DFT results

Compound	Symmetry	Functional	Remark	Result
Sc₂AgAl	F-43m	SCAN	-	volume of the conventional unit cell 308.9 Å³; number of formula units Z 4; volume per atom 19.31 Å³
Mn2PtCu	F222	r²SCAN+rVV10	not the ground state	volume of the conventional unit cell (16 atoms) 223.7 Å³
Sc₃InN₄	Pmmm	DFT (LDA)	-	volume of the conventional unit cell 89.65 Å³; number of formula units Z 1
TiCo2Al	P4/mmm	DFT-r2SCAN	-	volume of the conventional unit cell (Z = 1) 49.11 Å³; volume per atom 12.28 Å³
Cu₂NiCo₃S₈	R3m	DFT-r2SCAN	-	volume of the conventional unit cell (hexagonal axes) 632.1 Å³; number of atoms in the cell 42
K₃NaN₄I₂	Cm	DFT-r2SCAN	-	volume of the conventional unit cell 541.2 Å³; number of formula units Z 2
In₂Ga₄P₃Sb₃	P3m1	DFT-r2SCAN	-	volume of the conventional unit cell (Z = 1) 316.2 Å³
CsSrCaO6I	R3	DFT-r2SCAN	-	volume of the conventional unit cell (hexagonal axes) 513.9 Å³; number of formula units Z 3
RbTiBr₃	P6₃/mmc	PET-OMat-S (machine-learned potential)	-	volume of the conventional unit cell (Z = 2) 315.1 Å³; volume per atom 31.51 Å³
MgLaAgSi2	I-4m2	optB88-vdW	-	volume of the conventional unit cell 208.5 Å³; number of atoms in the cell 10
rock-salt GaAs	Fm-3m	DFT-PBE	-	volume of the conventional unit cell (8 atoms) 156.8 Å³; volume per atom 19.60 Å³
BaAg₂VS₄	I222	PET-OMat-S (machine-learned potential)	-	volume of the conventional unit cell (16 atoms) 385.2 Å³
NaO	Cmce	DFT-r2SCAN	-	volume of the conventional unit cell (16 atoms) 205.6 Å³
Mg2PbSiP4	I-4	MACE-MPA-0 (machine-learned potential)	-	volume of the conventional unit cell 386.4 Å³; number of formula units Z 2
SrPt2GaAl	I-4m2	HSE03	-	volume of the conventional unit cell (Z = 2) 200.7 Å³
Ga₃Al₂P₅	I-4m2	r²SCAN+D3(BJ)+SOC	-	volume of the conventional unit cell 402.4 Å³; number of formula units Z 2